r2SCAN gives La2Ni4Ga5 in Fmmm a unit-cell volume (Z = 4) of 754.2 Å³.

PET-OMAD-S (machine-learned potential) predicts that Hg2GeSe4 in C2 has a unit cell volume (14 atoms) of 363.5 Å³.

r2SCAN gives Sr6LaPd17 in R3m a conventional cell volume (hexagonal axes, 72 atoms) of 1423 Å³ and a volume per atom of 19.76 Å³.

r2SCAN gives Ti4CuP in P4/mcc a volume of the conventional unit cell (12 atoms) of 179.3 Å³.

MACE-MPA-0+D3(BJ) (machine-learned potential) predicts that AgNO3 in P21212 (remark: doubtful: it relaxed to a cell whose proportions differ from the given one's by over 8%) has a volume of the unit cell of 138.0 Å³ and a number of formula units Z of 2.

AM05 predicts that A15 Mo3Pt in Pm-3n has a unit cell volume (Z = 2) of 121.5 Å³ and a volume per atom of 15.19 Å³.

r²SCAN+rVV10 gives SrCaMnTe3 in Cmcm a conventional cell volume (Z = 4) of 763.4 Å³.

r2SCAN gives Sn8S3Se4Te in P4/mmm a cell volume V of 429.9 Å³ and a number of formula units Z of 1.